Bi2CuO4 (space group P4/ncc); r²SCAN; principal EFG component V$_{zz}$ at the Bi site -57.1 ×10²¹ V/m²; η of the EFG at Bi 0.42; magnitude of the Bi quadrupole coupling constant 583 MHz; maximum bismuth nuclear quadrupole resonance (NQR) frequency 95.7 MHz; principal EFG component V$_{zz}$ at the Cu site -2.72 ×10²¹ V/m²; η of the EFG at Cu 0.00
PbKB$_5$O$_9$ (space group P2$_1$/c, No. 14); r²SCAN; principal EFG component V$_{zz}$ at the K site 2.39 ×10²¹ V/m²; η of the EFG at K 0.80; magnitude of the K quadrupole coupling constant 3.49 MHz; maximum potassium nuclear quadrupole resonance (NQR) frequency 1.92 MHz; principal EFG component V$_{zz}$ at the Pb site -30.8 ×10²¹ V/m²; η of the EFG at Pb 0.76